First-principles data

Mo5Ge3 (P63/mcm) by PET-OMat (a learned potential that was trained on PBE), at its own relaxed structure and not DFT's -> formation energy 0.00 eV/atom
trigonal Rb$_{2}$TiNbSe$_{4}$ (P3m1) by r2SCAN+rVV10 -> formation energy -1.27 eV/atom
tetragonal BaAuZnSn$_{2}$ (I$\bar{4}$m2) by r2SCAN meta-GGA -> formation energy -0.53 eV/atom
Ni4B3 (Pnma) by optB88-vdW -> formation energy -0.23 eV/atom [experimental value: formation enthalpy = -179.1 kJ/mol (orthorhombic, 298 K)]